DFT results

Rb2PaW3O12 (space group R-3m) by DFT-r2SCAN -> permittivity at 633 nm (ε1) 4.2, permittivity at 633 nm (ε2) 0.11
La2CrVS6 (space group P21/c) by DFT-r2SCAN -> electrons per atom (filled shells, La 5d) 1.8, electrons per atom (filled shells, La 4f) 0.2, band centre from the valence band top (filled shells, La 4f) -1.96 eV, electrons per atom (filled shells, Cr 3d) 4.7, band centre from the valence band top (filled shells, Cr 3d) -2.54 eV, electrons per atom (filled shells, V 3d) 3.6
dimanganese nitride (space group P63/mmc) by TM (remark: doubtful: the cell isn't fully relaxed) -> density of states within about 0.2 eV of the Fermi level 0.906 states/eV per atom
La2FeGa10 (space group I4/mmm) by DFT-r2SCAN -> volume 19.3 Å³/atom
ordered Cs0.25Li0.75Br (space group Pm-3m) by DFT (LDA) (remark: doubtful) -> hole mass (harmonic mean over directions) 0.671 m_e
YRhGe (space group Pnma) by DFT-r2SCAN -> permittivity at 633 nm (ε1) 6.8, permittivity at 633 nm (ε2) 14
Mg6Sn2Si (space group Immm), electrons by r²SCAN + SOC (remark: The undoped crystal's own electrons and holes change the coefficient by 10 μV/K or more up to 10¹⁸ per cm³ at 300 K, up to 10¹⁹ at 600 K and up to 10²⁰ at 900 K, and the second set's often at heavier doping and lower temperature too. Those values hang on the gap, and on giving electrons and holes the same relaxation time. r2SCAN usually makes a gap too narrow. HSE06 gives these bands a gap of 0.26 eV) -> highest power factor over relaxation time (300 K) 27 ×10¹⁰ W/(m K² s), highest power factor over relaxation time (600 K) 76 ×10¹⁰ W/(m K² s), highest power factor over relaxation time (900 K) 130 ×10¹⁰ W/(m K² s)
WFe2ScN (space group P4/mmm) by PET-OMat-S (machine-learned potential) -> elastic Debye temperature 387.1 K
PtPb2 (space group Fm-3m) by HSE12s+SOC -> lowest optical phonon at the zone centre (negative if imaginary) 96.37 cm⁻¹
Ag8Zr (space group I4/mmm) by DFT (LDA) -> volume 16.7 Å³/atom
α-Si3N4 (space group P31c) by DFT-r2SCAN -> highest mode slope 4.6 cm-1/GPa, highest mode Gruneisen parameter 1.07, least Gruneisen parameter of modes from 50 cm-1 -0.67, bulk modulus 240 GPa; vs measured: bulk modulus = 248 GPa (α, polycrystal)
C7H9NO2S (space group P1), external pressure of 2 GPa by TASK -> calculated band gap 4.75 eV
Hf3ZrO8 (space group P-42m) by DFT-HSE06 -> calculated least direct gap 6.21 eV, calculated band gap with spin-orbit coupling 6.13 eV
Ca3MgBr6Cl2 (space group C2/m) by DFT-HSE06 -> calculated band gap 5.41 eV
Ba3Ir2O9 (space group R-3c) by r²SCAN and HSE06 -> strongest infrared line 688 cm-1, strongest infrared line's intensity 2360 km/mol, total infrared intensity 8232 km/mol, highest polar longitudinal frequency 749 cm-1
Ba2As6O11 (space group P1) by DFT-r2SCAN (remark: signs depend on the cell's orientation) -> electrons' part of the Pockels coefficient (r23) -0.40 pm/V, electrons' part of the Pockels coefficient (r22) -0.42 pm/V, electrons' part of the Pockels coefficient (r42) -0.46 pm/V, electrons' part of the Pockels coefficient (r12) -0.07 pm/V, electrons' part of the Pockels coefficient (r32) -0.32 pm/V, electrons' part of the Pockels coefficient (r43) -0.27 pm/V